Calculated properties

Within r2SCAN+rVV10, UMn4P2 (P42/mnm) is found to have a unit cell volume (14 atoms) of 206.9 Å³.
monoclinic ordered TiSbTe0.75Se0.25 (C2, #5) was studied in PET-MAD-S 1.6 (machine-learned potential), where its unit cell volume (24 atoms) equals 552.2 Å³.
tetragonal ZnNaAsO4 (I-4, #82) was studied in r²SCAN, where its cell volume (Z = 2) equals 207.9 Å³.
tetragonal LaKBr4 (P4/mmm, #123) was studied in LDA+SOC, where its volume of the conventional unit cell (Z = 1) equals 187.7 Å³.
Within LDA, orthorhombic AlIn2N3 (Immm, #71) is found to have a volume of the conventional unit cell of 132.8 Å³ and a number of formula units Z of 2.
Within PET-MAD-S 1.6+D3(BJ) (machine-learned potential), monoclinic ordered In0.2Al0.8As0.2P0.2Sb0.6 (Cm, #8) is found to have a cell volume V of 530.9 Å³ and a number of atoms in the cell of 20.
orthorhombic ordered ZrI0.5BrCl1.5 (Amm2, #38) was studied in r2SCAN+rVV10, where its unit cell volume (16 atoms) equals 499.0 Å³ and its volume per atom equals 31.19 Å³.
monoclinic TaCaBa2O6 (C2/m, #12) was studied in SevenNet-l3i5 (machine-learned potential), where its unit cell volume equals 316.8 Å³, its number of atoms in the cell equals 20 and its volume per atom equals 15.84 Å³.
hexagonal NiCoMo2P2 (P-62m, #189) was studied in MACE-MPA-0 (machine-learned potential), where its unit cell volume equals 214.2 Å³, its number of formula units Z equals 3 and its volume per atom equals 11.90 Å³.
AlB5Sb6 (Pm) was studied in rev-vdW-DF2, where its conventional cell volume equals 240.7 Å³, its number of formula units Z equals 1 and its volume per atom equals 20.06 Å³.
Within LAK, cubic NbScPb2O6 (Fm-3m, #225) is found to have a volume of the unit cell of 558.9 Å³ and a number of atoms in the cell of 40.
tetragonal Al2CuCo (I4/mmm, #139) was studied in PBEsol, where its volume of the unit cell (16 atoms) equals 192.7 Å³ and its volume per atom equals 12.04 Å³.
AlGaTa2O8 (Cm) was studied in MACE-MPA-0 (machine-learned potential), where its volume of the conventional unit cell equals 301.2 Å³ and its number of atoms in the cell equals 24.
monoclinic Ni2PdCo (C2/m, #12) was studied in PET-OMat-S (machine-learned potential), where its unit cell volume (Z = 2) equals 96.40 Å³.
Gd3ScO6 (Cmc21) was studied in r²SCAN, where its unit cell volume (40 atoms) equals 562.4 Å³.
cubic MnSe (P-43m, #215) was studied in r²SCAN, where its volume of the unit cell equals 208.6 Å³, its number of atoms in the cell equals 8 and its volume per atom equals 26.07 Å³.